Calculated properties

At the vdW-DF3-opt2 level, the (110) Al3 Ni2 Ta1 surface (P4/mmm, tetragonal) (6.1 Å film) (remark: doubtful: it includes the strain energy of another functional's geometry) shows an E_surf of 2.08 J/m^2. According to r²SCAN, La2 Pd1 Zn5 (Cmcm, orthorhombic) has an elastic stiffness C44 of 18.7 GPa, an elastic stiffness C55 of 33.5 GPa and an elastic stiffness C66 of 8.1 GPa. At the r2SCAN+rVV10 level, hexagonal CuS (0001) grown on WC-type ZrTe (112̄0) shows a work of separation per unit area of 2.24 J/m^2, a minimum interfacial distance of 2.53 angstrom and a Φ(CuS) − Φ(ZrTe) of 0.211 eV. At the r²SCAN level, Ge2 Mg4 Pt1 Rh1 (P6̄m2, hexagonal) shows a L* value of 77, a colour parameter a* of 0.00, a color parameter b* of 3 and a CIELAB chroma C* of 3. At the r2SCAN+rVV10 level, Mn3 Si2 Te6 (P3̄1c, trigonal) (at 600 K) shows a lattice thermal conductivity along the a axis of 0.82 W m⁻¹ K⁻¹, a κph ∥ b of 0.82 W m⁻¹ K⁻¹ and a lattice thermal conductivity along the c axis of 0.60 W m⁻¹ K⁻¹. According to r2SCAN+rVV10, Ni3 Y1 Zn2 (P6/mmm, hexagonal) has an average DOS within approximately ±0.2 eV of the Fermi level of 0.466 states/eV per atom. According to r²SCAN, Bi1 Pt1 S1 (P2₁3, cubic) has an interband ε2 at 0.5 eV of 70, an interband ε2 at 0.75 eV of 32, an interband ε2 at 1 eV of 13, an interband ε2 at 1.25 eV of 15, an interband ε2 at 1.5 eV of 20 and an interband ε2 at 2 eV of 18. According to r2SCAN + spin-orbit coupling, free carriers (electrons) in Cl1 Cs1 F3 Sb1 (I4̄2m, tetragonal) has a Seebeck coefficient at 900 K and a carrier concentration of 1e+18 cm⁻³ of -751 μV/K, a Seebeck coefficient at 900 K and a carrier concentration of 1e+19 cm⁻³ of -553 μV/K, a Seebeck coefficient at 900 K and a carrier concentration of 1e+20 cm⁻³ of -354 μV/K and a Seebeck coefficient at 900 K and a carrier concentration of 1e+21 cm⁻³ of -153 μV/K. At the r²SCAN level, a chemically disordered alloy of Sc₀.₇₅Cr₀.₂₅N (Fm3̄m, cubic) shows an alloy formation energy relative to the end members of 19.4 meV atom⁻¹, a ΔH_mix/[x(1 − x)] of 0.207 eV per shared site and a ρ of 4.70 g/cm³. At the r²SCAN level, Ag3 F7 Mg2 (I4/mmm, tetragonal) shows a r²SCAN energy gap without spin-orbit interaction of 2.10 eV. According to GGA-PBEsol, P1 Rh1 Ta1 (Pnma, orthorhombic) has an E_f of -0.89 eV per atom. According to r2SCAN + spin-orbit coupling, Bi2 O1 Sr4 (I4/mmm, tetragonal) (remark: The undoped crystal's own electrons and holes change the coefficient by 10 μV/K or more up to 10¹⁸ per cm³ at 900 K, and the second set's often at heavier doping and lower temperature too. Those values hang on the gap, and on giving electrons and holes the same relaxation time. r2SCAN usually makes a gap too narrow. HSE06 gives these bands a gap of 0.86 eV) has an intrinsic conductivity per unit relaxation time (σ/τ) at T = 600 K of 0.0023 ×10¹⁸ per Ω m s and an intrinsic conductivity per unit relaxation time (σ/τ) at T = 900 K of 0.047 ×10¹⁸ per Ω m s.